First-principles data

Electrons in LiCa2SiN3 (P21/c) was studied in HSE06 + SOC, where its Seebeck coefficient α for a doping density of 1e+18/cm³ at room temperature equals -423 μV/K, its Seebeck coefficient α for a doping density of 1e+19/cm³ at room temperature equals -246 μV/K, its Seebeck coefficient α for a doping density of 1e+20/cm³ at room temperature equals -145 μV/K and its Seebeck coefficient α for a doping density of 1e+21/cm³ at room temperature equals -52 μV/K.